DFT-PBEsol predicts that Mg4YSc3Ir2 [Amm2, No. 38] (-2.25% (010) biaxial strain) (remark: without LO-TO splitting) has a top optical phonon of 268 cm-1.

DFT-r2SCAN gives a (021)-oriented surface of LiY2CuSe4 [Pmc2_1, No. 26] (remark: may be polar) a surface energy of 0.46 J/m2.

DFT-r2SCAN predicts that Ac2RuO5 [I4/m, No. 87] has a mean electron mass of 1.60 m_e.

DFT-r2SCAN predicts that Lu2CdO4 [Fd-3m, No. 227] has a volume of 14.6 Å³/atom.

DFT-HSE06 predicts that Cs5RbAu2O [I4mm, No. 107] has a calculated band gap of 0.00 eV.

DFT-r2SCAN predicts that YNb2Ga2 [I4/mmm, No. 139] has a resistivity times mean free path along worst axis of 12.6 ×10⁻¹⁶ Ω m².

DFT-HSE06 gives In on Sn's site next to Zn on Sn's site in rutile SnO2 [P42/mnm] (remark: the host may rearrange around In_Sn–Zn_Sn(-1)) a binding energy (positive if they attract) (In_Sn(-1) + Zn_Sn(0) → In_Sn–Zn_Sn(-1)) of 0.53 eV.

DFT-r2SCAN predicts that Ba4BiAsO8 [Cmmm, No. 65] (uniaxial strain ∥ [100]: -0.75%) has a lowest optical phonon at the zone centre (negative if imaginary) of 12.11 cm⁻¹.

optB88-vdW gives Rb2LiIrI6 [P-3m1, No. 164] (pressure: 4 GPa) a lowest optical phonon at the zone centre (negative if imaginary) of -30.08 cm⁻¹.

DFT-PBEsol gives MgZnSi2As4 [Pc, No. 7] a lowest optical phonon at the zone centre (negative if imaginary) of 55.15 cm⁻¹.

rVV10 gives AlBiSe [P2_1/m, No. 11] (uniaxial strain ∥ [010]: +2.4%) a lowest optical phonon at the zone centre (negative if imaginary) of 45.75 cm⁻¹.

DFT-r2SCAN predicts that RbCoHfS3 [P2_1/m, No. 11] has a quadrupole coupling size (Co) of 20.3 MHz, a highest NQR line (Co) of 4.31 MHz, a field gradient Vzz (Hf) of 4.05 ×10²¹ V/m², a field gradient's asymmetry (Hf) of 0.89, a quadrupole coupling size (Hf) of 330 MHz and a highest NQR line (Hf) of 64.7 MHz.

DFT-HSE06 gives a (101)-oriented surface of Y8InSe4 [I4/m, No. 87] (slab thickness = 11.3 Å) (remark: doubtful: it includes the strain energy of another functional's geometry) a surface energy of 1.04 J/m2.

DFT-r2SCAN predicts that WPt6Ni [P4/mmm, No. 123] (remark: doubtful) has a net moment of 0.17 μB/atom.

DFT-r2SCAN predicts that migration of the Fe interstitial in rhombohedral LaAlO3 [R-3c, No. 167] (net charge 0) (remark: At the highest saddle the closed shell isn't the lowest electronic state; If the spin changes on the way, to 2 unpaired electrons, the barrier in r2SCAN could be as low as 1.96 eV; If the spin changes on the way, to 2 unpaired electrons, the barrier in HSE06 could be as low as 1.80 eV) has a migration barrier (in all three dimensions) of 2.56 eV.

r2SCAN+rVV10 predicts that CuSn2Sb3 [P3m1, No. 156] has a ratio of the second-greatest to the greatest of the three principal plasma energies of 0.93, a share of sunlight that a flat surface absorbs of 32 %, a transmittance of daylight through a film 10 nm thick of 24 %, a plasmonic quality −ε1/ε2 at 1064 nm of 0.65, a reflectance at 1064 nm of 75 % and a contrast of the reflectance between polarisations at 1064 nm of 3 points.

DFT-HSE06 predicts that ErAsTe [Pnma, No. 62] (remark: 4f levels left out) has a calculated least direct gap of 0.69 eV and a calculated band gap with spin-orbit coupling of 0.57 eV.

DFT-r2SCAN gives La3Ag11 [Immm, No. 71] an absorption of a small sphere in water (400 to 700 nm) of 30 μm²/μm³ and an absorption of a small sphere in water (700 to 1350 nm) of 5.0 μm²/μm³.

DFT-r2SCAN predicts that a (110)-oriented surface of Ta3Ni2 [I4/mmm, No. 139] (slab thickness = 8.9 Å) has a calculated band gap of 0.00 eV.

HSE06 + spin-orbit coupling gives monoclinic BaBiO3 [C2/m, No. 12] a undoped Seebeck coefficient with scattering by density of states (600 K) of -473 μV/K and a undoped Seebeck coefficient with scattering by density of states (900 K) of -319 μV/K.

DFT-r2SCAN predicts that a neutral vacancy on the Cr sublattice in CuCrSe2 [R3m, No. 160] (at the Cr-rich extreme) has a unrelaxed formation energy of 2.71 eV.

r2SCAN + spin-orbit coupling gives IrPTe [P2_13, No. 198] (remark: The undoped crystal's own electrons and holes change the coefficient by 10 μV/K or more up to 10¹⁸ per cm³ at 900 K, and the second set's often at heavier doping and lower temperature too. Those values hang on the gap, and on giving electrons and holes the same relaxation time. r2SCAN usually makes a gap too narrow. HSE06 gives these bands a gap of 1.45 eV) a undoped conductivity over relaxation time (600 K) of 0.00034 ×10¹⁸ per Ω m s and a undoped conductivity over relaxation time (900 K) of 0.017 ×10¹⁸ per Ω m s.

DFT-r2SCAN gives BaTb2O4 [Pnma, No. 62] (evaluated at temperature T = 600 K) a lattice thermal conductivity (a) of 2.2 W/(m K), a lattice thermal conductivity (b) of 4.2 W/(m K) and a lattice thermal conductivity (c) of 1.9 W/(m K).

HISS+SOC predicts that Ba4Ta2O9 [P6_3/m, No. 176] has a calculated widest gap near the Fermi level of 6.364 eV and a calculated gap between filled and empty levels of 6.364 eV.

r2SCAN+D3(BJ) predicts that LiH2I [P2_1/m, No. 11] has a calculated smallest direct gap of 5.353 eV.

DFT-r2SCAN predicts that NdZnSbO [P4/nmm, No. 129] has a shear modulus of 29 GPa and a Young's modulus of 76 GPa.

PET-OMAD-S (machine-learned potential) gives Ta2WN3 [R32, No. 155] a volume of 10.5 Å³/atom.

DFT-r2SCAN predicts that Y2RhSi3 [P6_3/mmc, No. 194] has an elastic constant (C11) of 267 GPa, an elastic constant (C12) of 89.1 GPa, an elastic constant (C13) of 48.9 GPa, an elastic constant (C33) of 152 GPa and an elastic constant (C44) of 65.2 GPa.

r2SCAN+U predicts that CaCoTi(PO4)3 [R3c, No. 161] has a density of 3.14 g/cm³ and an energy above competing phases of 22 meV/atom.

DFT-r2SCAN gives MgNb3Ru4 [I4/mmm, No. 139] a reflectance (450 nm) of 59 %, a reflectance (550 nm) of 60 %, a reflectance (633 nm) of 58 % and a reflectance (650 nm) of 57 %.

DFT-r2SCAN predicts that LaPdCuAl5 [Imm2, No. 44] has a bulk modulus of 99 GPa.

DFT-PBEsol gives Al5PAs4 [Imm2] a volume of 22.4 Å³/atom.